Computed values

[r²SCAN] LaRhCuGa2 in I-4m2: permittivity at 633 nm (ε1) = -5.0, permittivity at 633 nm (ε2) = 12
[r²SCAN] tetragonal Ca-Pd-Cu-Ga compound Ca2PdCu4Ga3 in P-4m2, #115: permittivity at 633 nm (ε1) = -13, permittivity at 633 nm (ε2) = 8.8
[r²SCAN] orthorhombic Hf-Ir-Pt compound Hf2IrPt in Cmcm, #63: permittivity at 633 nm (ε1) = 4.1, permittivity at 633 nm (ε2) = 20
[r²SCAN] hexagonal GaTi4AsN2 in P-6m2, #187: permittivity at 633 nm (ε1) = 5.1, permittivity at 633 nm (ε2) = 23
[r²SCAN] tetragonal lanthanum nickel palladium silicide La2Ni3PdSi4 in P-4m2, #115: permittivity at 633 nm (ε1) = 0.50, permittivity at 633 nm (ε2) = 13
[r²SCAN] rhombohedral Ca-Au-Zn compound Ca3AuZn8 in R3m, #160: permittivity at 633 nm (ε1) = -14, permittivity at 633 nm (ε2) = 20
[r²SCAN] Hf3Zn2Al3 in Cmcm: permittivity at 633 nm (ε1) = 0.05, permittivity at 633 nm (ε2) = 19
[r²SCAN+rVV10] orthorhombic indium selenide In3Se in Imma, #74: permittivity at 633 nm (ε1) = -3.2, permittivity at 633 nm (ε2) = 22
[r²SCAN] tetragonal Y-Rh-Ir-Ga compound Y2Rh3IrGa4 in P-4m2, #115: permittivity at 633 nm (ε1) = -3.1, permittivity at 633 nm (ε2) = 16
[r²SCAN] trigonal Gd3N2S in P-3m1, #164: permittivity at 633 nm (ε1) = 2.0, permittivity at 633 nm (ε2) = 2.1
[r²SCAN] tetragonal Ag-Sn compound AgSn2 in I4/mmm, #139: permittivity at 633 nm (ε1) = -36, permittivity at 633 nm (ε2) = 29
[r²SCAN] tetragonal Ti-Co compound Ti3Co2 in P4/mmm, #123: permittivity at 633 nm (ε1) = 8.8, permittivity at 633 nm (ε2) = 19
[r²SCAN] tetragonal Ca-Al-Sn compound Ca4AlSn3 in I4/mcm, #140: permittivity at 633 nm (ε1) = 10, permittivity at 633 nm (ε2) = 18
[r²SCAN] orthorhombic Ac-Pt-Sn compound AcPtSn2 in Cmcm, #63: permittivity at 633 nm (ε1) = 2.1, permittivity at 633 nm (ε2) = 17
[r²SCAN] Y8PtGa2 in C2/m: permittivity at 633 nm (ε1) = -2.7, permittivity at 633 nm (ε2) = 19
[r²SCAN] Zr6Pt2P in P-62m: permittivity at 633 nm (ε1) = -7.1, permittivity at 633 nm (ε2) = 20
[r²SCAN] tetragonal lanthanum palladium phosphide LaPd2P2 in I4/mmm, #139: permittivity at 633 nm (ε1) = 1.4, permittivity at 633 nm (ε2) = 11
[r²SCAN] tetragonal magnesium rhodium silicide MgRh2Si in P4/mmm, #123: permittivity at 633 nm (ε1) = -0.16, permittivity at 633 nm (ε2) = 17
[r²SCAN] tetragonal magnesium manganese aluminum germanide MgMn2AlGe2 in P4mm, #99: permittivity at 633 nm (ε1) = 12, permittivity at 633 nm (ε2) = 23
[r²SCAN] trigonal Ba-Ca-Zn compound Ba3CaZn8 in P3m1, #156: permittivity at 633 nm (ε1) = -2.8, permittivity at 633 nm (ε2) = 21
[r²SCAN] hexagonal Ti-Ni-Au compound Ti3Ni2Au3 in P-62m, #189: permittivity at 633 nm (ε1) = 4.7, permittivity at 633 nm (ε2) = 27
[r²SCAN] rock salt ScP in Fm-3m, #225: permittivity at 633 nm (ε1) = 7.9, permittivity at 633 nm (ε2) = 14
[r²SCAN] tetragonal Hf-Cu-In compound Hf2CuIn in I4/mmm, #139: permittivity at 633 nm (ε1) = 1.6, permittivity at 633 nm (ε2) = 19
[r²SCAN] tetragonal Y-Pt-Zn-Al compound YPt2ZnAl in I-4m2, #119: permittivity at 633 nm (ε1) = -11, permittivity at 633 nm (ε2) = 12
[r²SCAN+rVV10] monoclinic PdLa4Se2S in P2/m, #10: permittivity at 633 nm (ε1) = 0.51, permittivity at 633 nm (ε2) = 4.0
[r²SCAN] rhombohedral Sc-Ni-Zn compound Sc3Ni4Zn in R-3m, #166: permittivity at 633 nm (ε1) = -2.2, permittivity at 633 nm (ε2) = 10
[r²SCAN] tetragonal Cu2Ti2GeSiAs2 in P-4m2, #115: permittivity at 633 nm (ε1) = 6.4, permittivity at 633 nm (ε2) = 19
[r²SCAN] tetragonal Cr-Mn-Fe compound CrMn2Fe in P4/mmm, #123: permittivity at 633 nm (ε1) = 14, permittivity at 633 nm (ε2) = 22
[r²SCAN] hexagonal Ca-Ag compound Ca5Ag3 in P6_3/mcm, #193: permittivity at 633 nm (ε1) = -13, permittivity at 633 nm (ε2) = 6.0
[r²SCAN] monoclinic Mg-Ta-Pd compound MgTaPd4 in C2/m, #12: permittivity at 633 nm (ε1) = 2.6, permittivity at 633 nm (ε2) = 22
[r²SCAN] cubic cobalt platinum phosphide CoPtP in F-43m, #216: permittivity at 633 nm (ε1) = -0.39, permittivity at 633 nm (ε2) = 23
[r²SCAN+rVV10] CaY5Sb6 in C2/m: permittivity at 633 nm (ε1) = 5.2, permittivity at 633 nm (ε2) = 8.7